Formula & Space group & Functional & Remark & Result & experimental value \\
\hline
TlCdInBr4 & P21/m & r2SCAN+rVV10 & - & E_above_hull 70 meV/atom; cohesive energy 2.63 eV per atom; density 5.33 g cm⁻³; heat of formation with spin-orbit effects included -0.850 eV per atom & - \\
AuF2 & I4/mcm & DFT (r2SCAN) & - & E_above_hull 82 meV/atom; cohesive energy 2.68 eV per atom; density 8.65 g cm⁻³; heat of formation with spin-orbit effects included -0.956 eV per atom & - \\
Na2Zn2(C2O4)3·2H2O & P21/c & r2SCAN+rVV10 & - & E_above_hull 71 meV/atom; cohesive energy 5.01 eV per atom; density 2.61 g cm⁻³ & - \\
CdReF6 & R-3 & DFT (r2SCAN) & - & E_above_hull 0.0 meV/atom; cohesive energy 4.12 eV per atom; density 5.88 g cm⁻³; heat of formation with spin-orbit effects included -2.376 eV per atom & - \\
MnGeO3 & Pmma & r2SCAN+U & - & E_above_hull 67 meV/atom; density 5.67 g cm⁻³ & MnGeO3 (orthopyroxene, Pbca): density = 4.777 g/cm³ (calculated from lattice constants, X-ray diffraction) \\
Mg6NiO8 & Fm-3m & r2SCAN+U & - & E_above_hull 0.0 meV/atom; density 3.82 g cm⁻³ & - \\
Sr6TeS4 & Cmcm & r2SCAN+rVV10 & - & E_above_hull 88 meV/atom; cohesive energy 4.50 eV per atom; density 3.90 g cm⁻³; heat of formation with spin-orbit effects included -2.092 eV per atom & - \\
Hg2SeIBr & C2/m & r2SCAN+rVV10 & - & E_above_hull 52 meV/atom; cohesive energy 1.78 eV per atom; density 7.00 g cm⁻³; heat of formation with spin-orbit effects included -0.356 eV per atom & - \\
RbTcF5 & C2/c & DFT (r2SCAN) & - & E_above_hull 33 meV/atom; cohesive energy 4.32 eV per atom; density 3.86 g cm⁻³ & - \\
Nb2S2IBr & Imm2 & r2SCAN+rVV10 & - & E_above_hull 17 meV/atom; cohesive energy 4.92 eV per atom; density 5.30 g cm⁻³; heat of formation with spin-orbit effects included -1.142 eV per atom & - \\
Hg3AsS4Br & P63mc & DFT (r2SCAN) & - & E_above_hull 8 meV/atom; cohesive energy 2.22 eV per atom; density 6.26 g cm⁻³; heat of formation with spin-orbit effects included -0.293 eV per atom & - \\
KAuTe3 & C2/c & r2SCAN+rVV10 & - & E_above_hull 31 meV/atom; cohesive energy 2.89 eV per atom; density 6.08 g cm⁻³; heat of formation with spin-orbit effects included -0.430 eV per atom & - \\
Rb2HgBe2Br6 & P-1 & r2SCAN+rVV10 & - & E_above_hull 62 meV/atom; cohesive energy 3.07 eV per atom; density 4.08 g cm⁻³; heat of formation with spin-orbit effects included -1.323 eV per atom & - \\
Th4NpS10 & I4/m & DFT (r2SCAN) & - & E_above_hull 9 meV/atom; cohesive energy 6.06 eV per atom; density 6.73 g cm⁻³; heat of formation with spin-orbit effects included -2.211 eV per atom & - \\
BaZnSn2S6 & C2/c & r2SCAN+rVV10 & - & E_above_hull 91 meV/atom; cohesive energy 3.88 eV per atom; density 4.09 g cm⁻³; heat of formation with spin-orbit effects included -0.943 eV per atom & - \\
Mg(ClO3)2·2H2O & P21/c & r2SCAN+rVV10 & - & E_above_hull 56 meV/atom; cohesive energy 3.32 eV per atom; density 2.35 g cm⁻³ & - \\
LiRaLaS3 & Pnma & r2SCAN+rVV10 & - & E_above_hull 0.0 meV/atom; cohesive energy 5.02 eV per atom; density 4.89 g cm⁻³; heat of formation with spin-orbit effects included -2.229 eV per atom & - \\
C16H20N2O8 & P-1 & r2SCAN+rVV10 & - & E_above_hull 235 meV/atom; cohesive energy 4.77 eV per atom; density 1.58 g cm⁻³ & - \\
Cs2AuI4 & P4/mmm & r2SCAN+rVV10 & - & E_above_hull 85 meV/atom; cohesive energy 2.61 eV per atom; density 4.68 g cm⁻³; heat of formation with spin-orbit effects included -1.000 eV per atom & - \\
HgOs2F11 & C2/m & DFT (r2SCAN) & - & E_above_hull 32 meV/atom; cohesive energy 3.71 eV per atom; density 5.69 g cm⁻³; heat of formation with spin-orbit effects included -1.827 eV per atom & - \\
AgBSe2 & C2/c & r2SCAN+rVV10 & - & E_above_hull 86 meV/atom; cohesive energy 3.80 eV per atom; density 5.84 g cm⁻³ & - \\
Ra2YbBiO6 & Fm-3m & DFT (r2SCAN) & - & E_above_hull 0.0 meV/atom; cohesive energy 4.94 eV per atom; density 9.61 g cm⁻³; heat of formation with spin-orbit effects included -2.477 eV per atom & - \\
Mo2TeSe3 & P3m1 & r2SCAN+rVV10 & - & E_above_hull 21 meV/atom; cohesive energy 4.39 eV per atom; density 7.06 g cm⁻³; heat of formation with spin-orbit effects included -0.617 eV per atom & - \\
Na3CoGa3O8 & R-3m & r2SCAN+U & - & E_above_hull 17 meV/atom; density 4.83 g cm⁻³ & - \\
K3CeTm3S8 & R-3m & r2SCAN+rVV10 & 4f levels left out & E_above_hull 31 meV/atom; density 4.26 g cm⁻³ & - \\
RbNaInI3 & P21/m & r2SCAN+rVV10 & - & E_above_hull 65 meV/atom; cohesive energy 2.66 eV per atom; density 4.00 g cm⁻³; heat of formation with spin-orbit effects included -1.156 eV per atom & - \\
Sn13O10F6 & C2/c & DFT (r2SCAN) & - & E_above_hull 76 meV/atom; cohesive energy 4.26 eV per atom; density 4.93 g cm⁻³; heat of formation with spin-orbit effects included -1.628 eV per atom & - \\
AuIrSe2 & R-3m & DFT (r2SCAN) & - & E_above_hull 36 meV/atom; cohesive energy 4.18 eV per atom; density 10.21 g cm⁻³; heat of formation with spin-orbit effects included -0.262 eV per atom & - \\
MnOs2O8 & P-1 & r2SCAN+rVV10 & - & E_above_hull 147 meV/atom; cohesive energy 5.16 eV per atom; density 6.72 g cm⁻³; heat of formation with spin-orbit effects included -1.207 eV per atom & - \\
C8H4Cu3N7 & C2/c & r2SCAN+rVV10 & - & E_above_hull 265 meV/atom; cohesive energy 5.16 eV per atom; density 2.71 g cm⁻³ & - \\
K2NbBr6 & P21/c & r2SCAN+rVV10 & - & E_above_hull 0.0 meV/atom; cohesive energy 3.44 eV per atom; density 3.84 g cm⁻³ & - \\
K3VTe4 & I-43m & r2SCAN+rVV10 & - & E_above_hull 51 meV/atom; cohesive energy 3.08 eV per atom; density 3.85 g cm⁻³; heat of formation with spin-orbit effects included -0.866 eV per atom & - \\